First-principles data

When tetragonal Y3C5 (P4/mmm) is calculated with r2SCAN, from the Fermi surface, the average plasma frequency is 2.65 eV.